DFT results

Compound  Symmetry  System  Theory  Remark  Result  observed
RbCe(SO4)2·H2O  No. 14  -  r2SCAN+U  -  distance to the next valence band of its spin 0.00 eV; distance to the valence top of the other spin 2.25 eV  -
yttrium thorium phosphide Y3ThP4  No. 65  -  DFT-r2SCAN  -  theoretical band gap 0.00 eV  -
Sr2NiSn6  Amm2  -  DFT-r2SCAN  -  permittivity at 633 nm (ε1) -1.2; permittivity at 633 nm (ε2) 16  -
rubidium sodium thallium iodide Rb2NaTlI4  No. 10  -  DFT (LDA)  -  transverse speed of sound in a polycrystal 1.242 km/s; elastic Debye temperature 121.3 K  -
CuAuIn2S4  Fmm2  -  DFT-r2SCAN  -  largest Pockels coefficient 7.35 pm/V; largest n3r 145 pm/V; largest n3r over the permittivity along the field 12.9 pm/V  -
4H-AlN  P63mc  electrons  HSE06 with spin–orbit coupling  -  Seebeck coefficient at 900 K (doping 1e+18 per cm³) -628 μV/K; Seebeck coefficient at 900 K (doping 1e+19 per cm³) -430 μV/K; Seebeck coefficient at 900 K (doping 1e+20 per cm³) -239 μV/K; Seebeck coefficient at 900 K (doping 1e+21 per cm³) -93 μV/K  -
V3Nb3Ir2  R32  -  r2SCAN+rVV10  doubtful: the average over energy may be far from the value at the Fermi level itself, and can even change the other way  density of states within about 0.2 eV of the Fermi level 0.596 states/eV per atom  -
actinium cobalt copper oxide Ac2CoCuO6  No. 12  -  DFT-HSE06  -  largest spin moment on one atom 1.049 μB  -
potassium lanthanum cerium telluride K3La2CeTe6  No. 12  -  r2SCAN+rVV10  -  electron mass (along a) 12 m_e; electron mass (along b) 13 m_e  -
W2NI8  No. 2  -  r2SCAN+U+rVV10  -  net magnetic moment 0.09 μB per atom  -
Ag2ZnIn2S5  Cm  -  HSE06 with spin–orbit coupling  -  undoped Seebeck coefficient (best conducting, 900 K) -166 μV/K; undoped Seebeck coefficient (second, 900 K) -634 μV/K; undoped Seebeck coefficient (third, 900 K) -749 μV/K  -
Mg-Cr-Pd compound MgCrPd6  No. 123  -  DFT-r2SCAN  -  field gradient Vzz (Mg) 0.07 ×10²¹ V/m²; field gradient's asymmetry (Mg) 0.00; quadrupole coupling size (Mg) 0.331 MHz; highest NQR line (Mg) 0.099 MHz; field gradient Vzz (Cr) 0.61 ×10²¹ V/m²; field gradient's asymmetry (Cr) 0.00  -
strontium lanthanum magnesium telluride Sr3La3MgTe8  No. 166  -  r2SCAN+rVV10  -  reflectance (450 nm) 28 %; reflectance (550 nm) 23 %; reflectance (633 nm) 20 %; reflectance (650 nm) 19 %  -
C14H38N8NiO12  P-1  -  r2SCAN+rVV10  -  other spins edge below the valence band top 1.04 eV; other spins edge above the conduction band bottom 0.01 eV  -
lithium beryllium phosphide LiBeP  No. 166  -  DFT-HSE06  -  theoretical band gap 1.74 eV  -
amorphous hafnium silicon aluminum oxide (Si/(Hf+Si+Al) = 0.24, Al/(Hf+Si+Al) = 0.23)  -  -  r2SCAN+rVV10  a learned potential made the glass  mean Born charge (Al) 2.94 e; mean Born charge (Hf) 4.70 e; mean Born charge (O) -2.11 e; mean Born charge (Si) 3.44 e  -
barium titanium oxide Ba2Ti11O24  No. 1  -  r2SCAN+rVV10  -  formation energy -3.39 eV per atom  -
MgHgS2  P-4m2  -  r2SCAN+rVV10  -  formation energy -0.91 eV per atom  -
Y-Al-Sn compound Y4Al3Sn  No. 25  -  DFT-r2SCAN  -  states at the Fermi level per eV per atom of its element (Y 4d) 0.82; states at the Fermi level per eV per atom of its element (Al 3p) 0.29; states at the Fermi level per eV per atom of its element (Sn 5s) 0.007; states at the Fermi level per eV per atom of its element (Sn 5p) 0.14  -
Al7P4Sb3  R3m  on the lattice of Ga7P4Sb3  PET-OMAD-S (machine-learned potential)  without LO-TO splitting  highest zone-center phonon frequency 440 cm⁻¹  -
TlFeO(CO3)  No. 29  -  DFT-HSE06  -  volume 15.0 Å³ per atom  -
wolframite-type ScTaO4  -  Co dopant on a Sc site (CoSc), Δμ at the growth limit of lowest defect ΔHf  r2SCAN with HSE06 band edges  -  formation energy with Fermi level at valence band top (charge +3) -2.11 eV; formation energy with Fermi level at valence band top (charge +2) -1.45 eV; formation energy with Fermi level at valence band top (charge +1) -0.49 eV; formation energy with Fermi level at valence band top (charge 0) 0.94 eV; formation energy with Fermi level at valence band top (charge -1) 3.24 eV; formation energy with Fermi level at valence band top (charge -2) 8.19 eV  -
TaSeS  No. 160  superlattice with a 1 + 1 repeat  HSE06+D3(BJ)  -  theoretical band gap 0.00 eV  TaSeS (1T, P-3m1): band gap 0 eV (a metal, no gap)
cubic HfRu(110)/hexagonal lanthanum(0001) interface  -  -  r2SCAN+rVV10  -  work of separation 2.90 J/m²; shortest distance across 2.55 Å; contact potential 1.03 eV  -